monoclinic C$_{10}$H$_{10}$Na$_{2}$O$_{8}$S$_{2}$ (space group P2$_{1}$/c)
functional: r2SCAN+rVV10
m$_{h}$* (∥ b): 1.6 m₀

rhombohedral NaZnHSe (space group R$\bar{3}$m)
functional: r2SCAN
hole effective mass in the ab plane: 1.9 m₀
hole effective mass along the c axis: 0.31 m₀

rhombohedral ZnGe(SO$_{4}$)$_{3}$ (space group R3c)
functional: r2SCAN
hole effective mass in the ab plane: 31 m₀
hole effective mass along the c axis: 11 m₀

triclinic KEu(SeO$_{4}$)$_{2}$ (space group P$\bar{1}$)
functional: r2SCAN
effective hole mass 18° away from the [01$\bar{1}$] direction: 12 m₀
m$_{h}$* (19° from b*): 16 m₀
hole eff. mass (6° from bc-plane normal): 37 m₀

monoclinic Rb$_{2}$PmHoS$_{4}$ (space group P2/m)
functional: r2SCAN+rVV10
m*$_{h}$,a: 0.63 m₀
m$_{h}$* (∥ b): 0.64 m₀
effective mass of holes along c*: 4.0 m₀

WCoCa2O6 (space group R3, #146)
functional: r2SCAN+U
hole effective mass in the ab plane: 3.3 m₀
hole effective mass along the c axis: 6.8 m₀

monoclinic CH$_{8}$AsN$_{3}$O$_{4}$ (space group P2$_{1}$/c)
functional: r2SCAN+rVV10
m$_{h}$* (∥ b): 19 m₀
hole effective mass along the c axis: 24 m₀

triclinic C$_{5}$H$_{17}$N$_{2}$NaO$_{11}$P$_{2}$ (space group P$\bar{1}$)
functional: r2SCAN+rVV10
m*$_{h}$,a: 4.0 m₀